half-Heusler YPdSb (#216) was studied in r2SCAN+rVV10, where its unit cell volume (12 atoms) equals 280.8 Å³.

Within SevenNet-0 (machine-learned potential), rhombohedral cesium lithium cobalt fluoride (Cs<sub>2</sub>LiCoF<sub>6</sub>) (#166) is found to have a unit cell volume (hexagonal axes) of 967.9 Å³ and a number of atoms in the cell of 60.

Within PBE, orthorhombic lithium calcium arsenide (LiCaAs) (#62) is found to have a unit cell volume of 248.9 Å³ and a number of formula units Z of 4.

rhombohedral magnesium cadmium mercury telluride (MgCd<sub>2</sub>Hg<sub>2</sub>Te<sub>5</sub>) (#160) was studied in PET-OMat-S+D3(BJ) (machine-learned potential), where its unit cell volume (hexagonal axes, 30 atoms) equals 1036 Å³ and its volume per atom equals 34.54 Å³.

monoclinic La<sub>6</sub>As<sub>2</sub>SbBi<sub>3</sub> (#12) was studied in r2SCAN, where its unit cell volume (Z = 2) equals 818.6 Å³.

KCoGaF6 (P312) was studied in BEEF-vdW, where its unit cell volume equals 144.5 Å³, its number of formula units Z equals 1 and its volume per atom equals 16.05 Å³.

Within LDA, Rb3NaBr4 (Pm-3m) is found to have a unit cell volume of 277.5 Å³ and a number of formula units Z of 1.

fluorite-type ScH2 (Fm-3m) was studied in LDA, where its unit cell volume equals 102.1 Å³, its number of atoms in the cell equals 12 and its volume per atom equals 8.506 Å³.

Within r2SCAN, Ca2DySi3 (Cmcm) is found to have a unit cell volume (24 atoms) of 546.5 Å³.

monoclinic Sr<sub>11</sub>CaGdBi<sub>11</sub>Cu<sub>12</sub>S<sub>36</sub> (#6) was studied in r2SCAN, where its unit cell volume (Z = 1) equals 1629 Å³ and its volume per atom equals 22.63 Å³.

NaAu2 (Fd-3m) was studied in r2SCAN-L, where its unit cell volume equals 496.6 Å³ and its number of atoms in the cell equals 24.

Within rVV10, Sn2GeS3Se3 (P3m1) is found to have a unit cell volume (Z = 1) of 219.5 Å³.

AuCu2Br3 (P3m1) was studied in PBEsol, where its unit cell volume (12 atoms) equals 282.5 Å³.

Within HSE06, WC-type ZrSe (#187) is found to have a unit cell volume (Z = 1) of 39.47 Å³ and a volume per atom of 19.74 Å³.

orthorhombic Nb-Ru compound NbRu (#65) was studied in HSE06, where its unit cell volume (8 atoms) equals 124.5 Å³ and its volume per atom equals 15.57 Å³.

Within PET-MAD-S 1.6 (machine-learned potential), CsCl-type TlBr (#221) is found to have a unit cell volume (Z = 1) of 64.42 Å³.

Within MEAM (force field), CuAu-type PtNi is found to have a unit cell volume of 25.99 Å³ and a number of atoms in the cell of 2.

rhombohedral Ti-Pt-Al compound TiPt<sub>2</sub>Al<sub>4</sub> (#166) was studied in MACE-MPA-0 (machine-learned potential), where its unit cell volume (hexagonal axes) equals 334.6 Å³ and its number of formula units Z equals 3.

cubic Fe-Co compound Fe<sub>7</sub>Co (#229) was studied in PBE, where its unit cell volume (Z = 2) equals 183.4 Å³ and its volume per atom equals 11.47 Å³.

KMnTiCl6 (C2/c) was studied in r2SCAN+U+rVV10, where its unit cell volume equals 967.7 Å³ and its number of formula units Z equals 4.

Within LDA, orthorhombic cobalt nickel zinc germanide (CoNi<sub>4</sub>Zn<sub>4</sub>Ge<sub>2</sub>) (#71) is found to have a unit cell volume of 262.0 Å³ and a number of atoms in the cell of 22.

SrCuScN (P4/nmm) was studied in HSE06, where its unit cell volume equals 160.0 Å³, its number of atoms in the cell equals 8 and its volume per atom equals 20.00 Å³.

Zr3CN2 (P-3m1) was studied in r2SCAN, where its unit cell volume equals 74.46 Å³ and its number of formula units Z equals 1.

CuPN2 (I-42d) was studied in r2SCAN, where its unit cell volume (16 atoms) equals 152.6 Å³ and its volume per atom equals 9.537 Å³.